DFT results

[r2SCAN] Ta4MoFe intermetallic [#123], (102)-oriented surface: surface energy γ = 2.96 J m-2
[r2SCAN+rVV10] Na2C6O4Br2·4H2O [#2]: electron effective mass m_e* (15° off the b-axis) = 7.5 m_0, electron effective mass along a direction 18° from [100] = 17 m_0
[HSE06] Ba3In4O9 (barium indium oxide) [#155]: computed band gap = 3.08 eV
[r2SCAN+U] Sr2FeGaO5 (strontium iron gallium oxide) [#36]: compression modulus = 102 GPa
[r2SCAN+rVV10 shifted to the HSE06 gap] ordered Ga0.2Al0.8Sb [#44]: static index of refraction (electronic only) = 3.23, high-frequency dielectric constant ε_∞ = 10.4, n(589 nm) = 3.87, long-wavelength Δn = 0.009, Δn at 589 nm = 0.038, direct optical absorption onset E_onset at 1 μm⁻¹ = 1.90 eV
[r2SCAN+rVV10] ordered In0.75Ga0.25Sb [#121]: vibrational Helmholtz free energy at 50 K = 22 meV/atom, vibrational Helmholtz free energy at 100 K = 15 meV/atom, vibrational Helmholtz free energy at 200 K = -12 meV/atom, vibrational Helmholtz free energy at 298 K = -51 meV/atom, vibrational Helmholtz free energy at 600 K = -213 meV/atom, vibrational Helmholtz free energy at 1000 K = -487 meV/atom
[r2SCAN] Zn2O(SO4) [#12], (100)-oriented surface, outermost layer 2 O, subsurface Zn: tensile surface stress τ averaged over in-plane directions = 1.2 N/m
[PBEsol] Mg4Sc4ZnCu intermetallic [#65] (remark: doubtful: it relaxed to a cell whose proportions differ from the given one's by over 8%): compression modulus = 55 GPa
[PBEsol] InSb-I, -2% [110] uniaxial strain: lowest ω_opt(Γ) (< 0 if imaginary) = 174.4 cm^-1, orientation-averaged phonon thermal conductivity at 300 K = 13.50 W m-1 K-1, mean phonon thermal conductivity κ_ph at 300 K, excluding phonon-isotope scattering = 13.59 W m-1 K-1 [measured: unstrained InSb (zincblende, F-43m): thermal conductivity 18 W/(m K) (298 K)]
[HSE06] Ti3Au5 [P4/mmm], (110) surface, 7.2 Å film (remark: doubtful): WF = 4.38 eV
[r2SCAN] Ba3RuN3 (barium ruthenium nitride) [#63]: principal EFG component V_zz at the Ru site = -4.11 ×10²¹ V/m², asymmetry parameter of the electric field gradient at Ru = 0.40, magnitude of C_Q(Ru) = 45.7 MHz, highest NQR transition frequency for Ru = 13.3 MHz
[r2SCAN+rVV10] amorphous Si72Ge20Ti8 oxide (remark: a learned potential made the glass): density = 2.540 g/cm³, E = 58.998 GPa, average cation coordination = 4.025, average bond length = 1.663 Å, ΔE_f = -2.737 eV/atom
[r2SCAN] Tb3Rh3Ga8 [Immm]: interband contribution to ε_2 at 0.5 eV = 49, interband contribution to ε_2 at 0.75 eV = 44, interband contribution to ε_2 at 1 eV = 35, interband contribution to ε_2 at 1.25 eV = 25, interband contribution to ε_2 at 1.5 eV = 22, interband contribution to ε_2 at 2 eV = 21
[r2SCAN+rVV10] KPrSiS4 [P21], at 600 K: phonon frequency at 50% of cumulative κ_lat (grain size 100 nm) = 36 cm^-1, phonon frequency at 90% of cumulative κ_lat (grain size 100 nm) = 213 cm^-1
[r2SCAN+rVV10 with HSE06 band edges] AuBr (001) on an InP (100) substrate: valence band discontinuity ΔE_v (positive if higher in AuBr) = 0.339 eV, conduction band discontinuity ΔE_c (positive if higher in AuBr) = 1.46 eV
[r2SCAN+rVV10] Rb2CdSbH [#11]: conduction-band effective mass = 0.26 m_0
[PBE0] ordered In0.25Al0.75Sb [#156], +3% (11-20) biaxial strain, out-of-plane dimension fixed: lowest ω_opt(Γ) (< 0 if imaginary) = 38.10 cm^-1
[r2SCAN] Li2TlSb [Fm-3m]: energy above the hull (EAH) = 39 meV/atom, cohesive energy E_c = 2.42 eV/atom, density = 6.45 g/cm³, formation energy per atom including spin-orbit coupling = -0.466 eV/atom
[r2SCAN] TiCuSi2 (titanium copper silicide) [#139]: 3d orbital population per Ti atom (occupied states) = 3.1, Ti 3d-band center vs. E_F (occupied states) = -2.38 eV, 3d orbital population per Cu atom (occupied states) = 9.7, Cu 3d-band center vs. E_F (occupied states) = -4.01 eV, 3p orbital population per Si atom (occupied states) = 3.0, Si 3p-band center vs. E_F (occupied states) = -4.10 eV
[HSE06] Ba2CuF6 (barium copper fluoride) [#64]: max abs(m) in Cu atomic spheres = 0.81 μ_B
[r2SCAN+U] Sr2NiTaO6 (strontium nickel tantalum oxide) [#87]: E_f = -2.79 eV/atom
[r2SCAN] La2TiPt3Si4 (lanthanum titanium platinum silicide) [#115]: density of states at the Fermi level with spin-orbit coupling = 0.41 per eV per atom, binding energy per atom relative to free atoms (SOC included) = 5.76 eV/atom
[r2SCAN] Y4MgZn2Al intermetallic [#166]: color coordinate L* = 78, colour parameter a* = -2, b* = 0.00, CIELAB chroma = 2
[LDA] NiSn2 [Fm-3m]: lowest ω_opt(Γ) (< 0 if imaginary) = 149.3 cm^-1
[r2SCAN] La3Zn8Al3 intermetallic [#71]: 5d-projected local density of states at the Fermi level per eV per lanthanum atom = 1.24, 4f-projected local density of states at the Fermi level per eV per lanthanum atom = 0.096, 3d-projected local density of states at the Fermi level per eV per zinc atom = 0.013, 3p-projected local density of states at the Fermi level per eV per aluminum atom = 0.37
[r2SCAN] ScHf2Zr3N6 (scandium hafnium zirconium nitride) [#12]: density of states at the Fermi level with spin-orbit coupling = 0.27 per eV per atom, binding energy per atom relative to free atoms (SOC included) = 7.12 eV/atom
[r2SCAN] K2Pt(NO2)4Cl2 [P21/c]: bulk/shear modulus ratio = 2.58, longitudinal sound velocity = 2.81 km s⁻¹, transverse speed of sound = 1.42 km s⁻¹, v_m = 1.59 km s⁻¹, Debye temperature = 185 K, κ_ph,min = 0.48 W m-1 K-1
[r2SCAN+rVV10] AcPaS4 (actinium protactinium sulfide) [#123], for T = 300 K: grain-interior phonon thermal conductivity parallel to a at 100 nm grain size = 3.8 W m-1 K-1, b-axis lattice thermal conductivity of a single 100 nm grain = 3.8 W m-1 K-1, κ_L ∥ c (within one 100 nm grain) = 2.1 W m-1 K-1
[r2SCAN+rVV10] MgAg4Bi2 [P-1]: average volume per atom = 21.9 Å3/atom
[HSE06] GeB2S4 [#66]: computed band gap = 2.55 eV
[r2SCAN+rVV10 shifted to the HSE06 gap] C17H18N2O [#2]: direct optical absorption onset E_onset at 1 μm⁻¹ = 3.59 eV, computed optical absorption onset relative to E_g = 0.03 eV, direct optical absorption onset E_onset at 10 μm⁻¹ = 3.66 eV, coefficient of direct absorption for 589 nm light = 0.00 per μm, ideal PCE at 0.5 μm absorber thickness (direct transitions only) = 1.0 %
[r2SCAN] CoAuSnSe3 (cobalt gold tin selenide) [#63]: principal EFG component V_zz at the Co site = 2.03 ×10²¹ V/m², asymmetry parameter of the electric field gradient at Co = 0.43, magnitude of C_Q(Co) = 20.6 MHz, highest NQR transition frequency for Co = 4.32 MHz, principal EFG component V_zz at the Sn site = -12.9 ×10²¹ V/m², asymmetry parameter of the electric field gradient at Sn = 0.93